Computed values

## CaV3O5 (space group P21/m)
r2SCAN+U results
energy above hull: 16 meV/atom
density: 4.77 g/cm³

## K2Cr2HAsO10 (space group P32)
r2SCAN results
energy above hull: 7 meV/atom
cohesive energy: 4.40 eV/atom
density: 2.80 g/cm³

## C7H4N2O2S2 (space group P21/c)
r2SCAN+rVV10 results
energy above hull: 376 meV/atom
cohesive energy: 5.02 eV/atom
density: 1.79 g/cm³

## Rb2GaAlSe4 (space group Fddd)
r2SCAN+rVV10 results
energy above hull: 40 meV/atom
cohesive energy: 3.62 eV/atom
density: 3.91 g/cm³

## K2LiCeCl6 (space group P21/c)
r2SCAN+U results
energy above hull: 39 meV/atom
density: 2.62 g/cm³

## NiPdCl6 (space group P-31c)
r2SCAN+U+rVV10 results
energy above hull: 0.0 meV/atom
density: 3.59 g/cm³

## CaFe2O4 (space group Pmmn)
r2SCAN+U results
energy above hull: 46 meV/atom
density: 4.19 g/cm³
observed: CaFe2O4 (Pnma): density 4.68 g/cm³

## Li6SnI8 (space group Fm-3m)
r2SCAN+rVV10 results
energy above hull: 11 meV/atom
cohesive energy: 2.84 eV/atom
density: 4.42 g/cm³
formation energy with spin-orbit coupling: -1.169 eV/atom

## Sr2Cu2ZrS5 (space group C2/m)
r2SCAN results
energy above hull: 0.0 meV/atom
cohesive energy: 4.83 eV/atom
density: 4.44 g/cm³

## MgMnCrS4 (space group C2/c)
r2SCAN results
energy above hull: 46 meV/atom
cohesive energy: 4.05 eV/atom
density: 3.23 g/cm³

## Mg6Bi3Sb (space group Cmc21)
r2SCAN+rVV10 results
energy above hull: 51 meV/atom
cohesive energy: 2.44 eV/atom
density: 5.06 g/cm³
formation energy with spin-orbit coupling: -0.285 eV/atom

## CdZn2AsI3 (space group Pm)
r2SCAN+rVV10 results
energy above hull: 13 meV/atom
cohesive energy: 2.24 eV/atom
density: 5.12 g/cm³
formation energy with spin-orbit coupling: -0.500 eV/atom

## FeIrBr6 (space group P-31c)
r2SCAN+U+rVV10 results
energy above hull: 0.0 meV/atom
density: 5.68 g/cm³
formation energy with spin-orbit coupling: -0.523 eV/atom

## GdYO2Te (space group I4mm)
r2SCAN results
energy above hull: 1 meV/atom
cohesive energy: 6.44 eV/atom
density: 6.91 g/cm³
formation energy with spin-orbit coupling: -3.217 eV/atom

## Na2LiNpBr6 (space group R3)
r2SCAN+U results
energy above hull: 32 meV/atom
density: 4.21 g/cm³

## KLa5Te8 (space group I-4)
r2SCAN+rVV10 results
energy above hull: 0.0 meV/atom
cohesive energy: 4.86 eV/atom
density: 6.32 g/cm³
formation energy with spin-orbit coupling: -1.842 eV/atom

## FrTlSb (space group C2/m)
r2SCAN+rVV10 results
energy above hull: 25 meV/atom
density: 7.01 g/cm³
formation energy with spin-orbit coupling: -0.352 eV/atom

## RbBe2PuCl8 (space group R-3)
r2SCAN+U results
energy above hull: 38 meV/atom
density: 3.35 g/cm³

## K2Cd2SeS2 (space group C2/m)
r2SCAN+rVV10 results
energy above hull: 53 meV/atom
cohesive energy: 2.94 eV/atom
density: 3.73 g/cm³

## Na2AgSbCl8 (space group P2/m)
r2SCAN+rVV10 results
energy above hull: 81 meV/atom
cohesive energy: 2.79 eV/atom
density: 2.94 g/cm³
formation energy with spin-orbit coupling: -1.226 eV/atom

## RbMnPuBr6 (space group P-31c)
r2SCAN+U+rVV10 results
energy above hull: 49 meV/atom
density: 4.39 g/cm³
formation energy with spin-orbit coupling: -1.688 eV/atom

## TmPaGe2O8 (space group I-4m2)
r2SCAN results
remark: 4f levels left out
energy above hull: 23 meV/atom
density: 7.19 g/cm³

## K2CmF7 (space group C2/c)
r2SCAN results
energy above hull: 53 meV/atom
cohesive energy: 4.15 eV/atom
density: 5.14 g/cm³
net moment: 5 μB per formula unit
formation energy with spin-orbit coupling: -3.038 eV/atom

## NaMgNpCl6 (space group P-31c)
r2SCAN+U results
energy above hull: 50 meV/atom
density: 3.41 g/cm³